Simulation summary

compound & symmetry & functional & result \\
\hline
Rb2Li2ZrTe4 & C222 & r2SCAN+rVV10 & unit cell volume 632.7 Å³; number of formula units Z 2 \\
HfZr2Se6 (hafnium zirconium selenide) & I4/mmm, #139 & MACE-MPA-0 (machine-learned potential) & cell volume (Z = 2) 426.4 Å³ \\